Calculated properties

When Ta3TiO8 (space group I-42m) is calculated with HSE06 (remark: another spin order may be lower), the total magnetic moment is 3.0 μB per formula unit.
When tetragonal YInSn2 (space group P4/mmm) is calculated with r2SCAN, the net magnetic moment is 0.00 μB per formula unit.
We ran r2SCAN on Fe9AlGa2 (space group P-3m1) (remark: another spin order may be lower) and found that its total spin moment is 21.7 μB/formula unit.
We ran r2SCAN+rVV10 on cubic YHg (space group Pm-3m) and found that its total spin moment is 0.00 μB per formula unit.